Simulation summary

compound; space group; case; functional; remark; result
Ba3SiAs4; Pnma; -; HSE06; -; "computed minimum direct energy gap 1.74 eV; computed band gap with SOC 1.60 eV"
C8H7NdO9; P-1; -; r2SCAN+rVV10; -; bulk modulus 40 GPa
olivine-type Mg2GeSe4; -; -; r2SCAN; -; "EFG tensor eigenvalue Vzz for Ge -1.39 ×10²¹ V/m²; electric field gradient asymmetry η at the germanium nucleus 0.31; magnitude of the Ge quadrupole coupling constant 6.61 MHz; highest ν_NQR(Ge) 1.09 MHz"
B7N4As3; I-4m2; -; optB88-vdW; -; computed energy gap 0.30 eV
C7H8N2O2; Cc; -; r2SCAN+rVV10; -; "E_above_hull 315 meV atom⁻¹; E_coh per atom 4.77 eV atom⁻¹; density 1.53 g cm⁻³"
Mo2BiAgO8; I-4; hole carriers; r2SCAN + spin-orbit coupling; The holes are so heavy that they may hop rather than move in bands, which the calculation assumes; "S (900 K, doping 1e+18 cm⁻³) 862 μV/K; S (900 K, doping 1e+19 cm⁻³) 664 μV/K; S (900 K, doping 1e+20 cm⁻³) 465 μV/K; S (900 K, doping 1e+21 cm⁻³) 267 μV/K"
K3V5O14; P31m; -; r2SCAN; -; static relative permittivity 17.7
AlInBa2Te5; Cmc21; -; r2SCAN+rVV10; -; energy separation between the two highest valence bands 0.00 eV
IrAgBaF6; P312; -; r2SCAN; -; "Kurtz–Perry effective second-harmonic generation coefficient dKP 0.18 pm/V; max. d_SHG (all polarizations parallel) 0.27 pm/V; Miller δ 0.055 pm/V"
bixbyite In2O3; -; carbon–vacancy defect pair (C_{O}–V_{O}); HSE06; the host may rearrange around C_O–v_O(+4); "metastable (4+/5+) transition level above the valence band 1.36 eV; metastable (4+/5+) transition level below the conduction band 1.24 eV; metastable (3+/4+) transition level above the valence band 2.49 eV; metastable (3+/4+) transition level below the conduction band 0.11 eV"
(110)-oriented ZnCu2SiTe2S2 surface; C2; top layer half a layer of Zn, then Te, from the bulk band edges; HSE06; -; E_vac − E_VBM 4.92 eV
MnHgIO6; C2; -; r2SCAN; -; "orbital-resolved DOS at EF for Hg 5d (eV⁻¹ per Hg atom) 0.007; orbital-resolved DOS at EF for Mn 3d (eV⁻¹ per Mn atom) 0.40; orbital-resolved DOS at EF for I 5p (eV⁻¹ per I atom) 0.010; orbital-resolved DOS at EF for O 2p (eV⁻¹ per O atom) 0.058"
Tl3AgS2; C2/m; -; r2SCAN+rVV10; -; "hole density-of-states effective mass 2.6 m₀; NV (300 K) 1e+20 cm^-3; energy separation between the two highest valence bands 0.16 eV"
C12H20N2O2; P-1; -; r2SCAN+rVV10; -; conduction-band effective mass 13.00 m₀
Fe2Rh5Si; Pbam; -; r2SCAN; -; net spin moment 1.23 μB per atom
Sn2PdFeNb2; I-42d; hole carriers; r2SCAN + spin-orbit coupling; The undoped crystal's own electrons and holes change the coefficient by 10 μV/K or more up to 10¹⁹ per cm³ at 600 K and up to 10²⁰ at 900 K, and the second set's often at heavier doping and lower temperature too. Those values, of which some even have their sign reversed, hang on the gap, and on giving electrons and holes the same relaxation time. HSE06 gives these bands a gap of 0.81 eV; "S (900 K, doping 1e+18 cm⁻³) -66 μV/K; S (900 K, doping 1e+19 cm⁻³) 131 μV/K; S (900 K, doping 1e+20 cm⁻³) 388 μV/K; S (900 K, doping 1e+21 cm⁻³) 214 μV/K"
FrAuGa; Cmce; -; r2SCAN; -; "reflectivity for light of wavelength 450 nm 41 %; reflectivity for light of wavelength 550 nm 46 %; reflectivity for light of wavelength 633 nm 41 %; reflectivity for light of wavelength 650 nm 40 %"
InMoO4; Cmmm; -; HSE06; -; "harmonic mean of the directional hole effective masses 1.407 m₀; Hill-averaged shear modulus GH 91.73 GPa; Hill Young's modulus EH 240.7 GPa; Poisson's ratio (Voigt–Reuss–Hill average) 0.312; longitudinal acoustic velocity (polycrystalline average) 7.252 km s⁻¹; vt (polycrystal) 3.792 km s⁻¹"
Ga3Y5N8; C222; on the lattice of Sc5Ga3N8; PBEsol; -; computed energy gap 0.50 eV
K2PbMgCl6; P21/c; -; r2SCAN+rVV10; -; "NN Mg–Cl separation 2.50 angstrom; NN Pb–Cl separation 2.86 angstrom; NN K–Cl separation 3.09 angstrom"
InCeNSe2; R-3m; -; HSE06; -; computed energy gap 1.85 eV
(100)-oriented MnTe surface; F-43m; -; r2SCAN; -; surface formation energy 0.42 J/m2
C2H4Ba2F2O6S2; P21/c; -; r2SCAN+rVV10; -; "NN H–C separation 1.09 angstrom; NN O–S separation 1.46 angstrom; NN Ba–F separation 2.63 angstrom"
Na2Np2VS6; C2/m; -; r2SCAN; -; "NV (300 K) 2e+20 cm^-3; energy separation to the next valence band of the same spin 0.09 eV; E_VBM − E_VBM(opposite spin) 1.64 eV"
BaCdS2O8; C2/m; -; r2SCAN; -; V/N 15.1 Å3/atom
MgBi2; C2/m; -; r2SCAN+rVV10; -; "average volume of magnesium atoms by Bader partitioning 8.0 Å^3; average volume of bismuth atoms by Bader partitioning 38.9 Å^3"
Sc5C3N; P63mc; +3% shear strain between [0001] and [1-100]; rev-vdW-DF2; doubtful: the gap is so narrow that the bands may be crossed or inverted; computed Eg (direct) 0.052 eV
HfNi2Ga on 4H-SiC(000-1); -; -; r2SCAN; -; interfacial energy per unit area (γ_int) 1.49 J/m2
Mg3Mo2O8(SeO3); P-1; -; r2SCAN; -; "stiffness matrix element C11 194 GPa; stiffness matrix element C12 52.4 GPa; stiffness matrix element C13 71.9 GPa; stiffness matrix element C22 188 GPa; stiffness matrix element C23 70.0 GPa; stiffness matrix element C33 185 GPa"
ordered Ba3PtI0.5Br1.5; C2/m; -; r2SCAN+rVV10; -; "Bader partial charge averaged over Ba sites 1.23 e; Bader partial charge averaged over Pt sites -1.92 e; Bader partial charge averaged over I sites -0.88 e; Bader partial charge averaged over Br sites -0.90 e"
CuHfZr; I4mm; -; r2SCAN; -; "density 9.767 g cm⁻³; average nearest-neighbor distance ⟨dNN⟩ 2.822 angstrom; lattice parameter a 3.180 angstrom; lattice constant c 11.21 angstrom; minimum Cu–neighbor distance d_min 2.780 angstrom"
Zn3Ta; P4/mmm; aluminum-for-zinc substitution (Al_{Zn}) (next to 4 Ta and 8 Zn), 1 in 24; r2SCAN; -; average DOS within approximately ±0.4 eV of the Fermi level 0.261 states/eV per atom